DFT results

optPBE-vdW predicts that HgCN2 [P21/c] has a median optical transition energy E_med of 5.875 eV. HSE gives cubic SrTiO3 [Pm-3m] a median optical transition energy E_med of 8.632 eV.